Formula	Space group	Functional	Result
Ba2SrV2O8	R3m	DFT-r2SCAN	conventional cell volume (hexagonal axes) 594.8 Å³; number of formula units Z 3
VFe3	Pm-3n	PET-OMat-S (machine-learned potential)	conventional cell volume (Z = 2) 95.25 Å³
AgBr	F-43m	DFT-PBE	conventional cell volume (Z = 4) 251.1 Å³
YTlSnI6	P312	r²SCAN+SOC	conventional cell volume (9 atoms) 412.9 Å³; volume per atom 45.87 Å³
SrSnPbTe3	Imm2	PET-OMAD-S (machine-learned potential)	conventional cell volume (Z = 2) 406.1 Å³
MnFe2SiN4	P222_1	DFT-r2SCAN	conventional cell volume (16 atoms) 170.7 Å³
SiSn	Imm2	DFT-PBE	conventional cell volume 333.3 Å³; number of formula units Z 6
CaIrNi	Imma	DFT-HSE06	conventional cell volume (Z = 4) 197.1 Å³